DFT results

gallium monoxide (GaO) [Pnnm] by DFT-r2SCAN -> net moment 0.00 μB/atom
Cd3Se2S [Cc], at T = 300 K by r2SCAN+rVV10 -> median free path (heat carriers) 160 nm, median speed (heat carriers) 1.8 km/s, median lifetime (heat carriers) 85 ps
PbBPO5 [P3121] by DFT-r2SCAN -> energy above hull 0.0 meV/atom, cohesive energy 5.61 eV/atom, density 5.73 g/cm³, formation energy with spin-orbit coupling -2.237 eV/atom
Ba3Al2P4(001) [Pnma], P termination above 2 Al by r2SCAN+rVV10 -> outer atoms move out from slab middle (P) -0.09 Å
Rb3Tl3MnCl8 [R-3m] by r2SCAN+U+rVV10 -> energy above hull 54 meV/atom, density 3.91 g/cm³, formation energy with spin-orbit coupling -1.616 eV/atom
CaPd15Bi4 [P4/mmm] by DFT-r2SCAN -> plasma frequency 2.72 eV, rms Fermi velocity 3.29 ×10⁵ m/s, resistivity times mean free path 25.3 ×10⁻¹⁶ Ω m², lowest plasma frequency 1.79 eV, highest plasma frequency 3.09 eV, resistivity times mean free path along best axis 19.9 ×10⁻¹⁶ Ω m²
YPdZnGe2 [I-4m2] by DFT-r2SCAN -> bulk modulus 109 GPa
B27 hafnium monoboride by r2SCAN+rVV10 -> density 12.25 g/cm³, energy above competing phases 8 meV/atom, cohesive energy 7.33 eV/atom, states at Fermi level 0.37 per eV per atom; vs observed: density 12.19 g/cm³ (orthorhombic, theoretical density)
Cr2Ni3Rh3 [Pmmm] by DFT-r2SCAN -> energy of formation -0.06 eV/atom
In2AlN3 [Cmc2_1], Mg_Al center by r2SCAN, against HSE06's band edges -> defect's acceptor level, above the valence-band top 0.50 eV, defect's deepest level, from the nearer band edge 0.50 eV
Gd3CdAlS7 [P6_3] by r2SCAN shifted to the HSE06 gap -> refractive index at long wavelengths 2.50, electronic permittivity 6.26, refractive index at 589 nm 2.64, birefringence at long wavelengths 0.020, birefringence at 589 nm 0.025, Abbe number 15
LiCeIBr4 [C2/m] by r2SCAN+rVV10 -> mean Bader charge (Li) 0.91 e, mean Bader charge (Ce) 2.00 e, mean Bader charge (I) -0.43 e, mean Bader charge (Br) -0.62 e